First-principles data

| crystal | symmetry | case | functional | computed direct gap Eg,dir [eV] |
|---|---|---|---|---|
| Ga3Al3Sb2PAs3 | Cm, No. 8 | -3% strain applied along the [100] axis | GW (G0W0@r²SCAN) | 1.831 |
| KYHfTiO6 | F-43m, No. 216 | under 4 GPa | QSGW | 4.929 |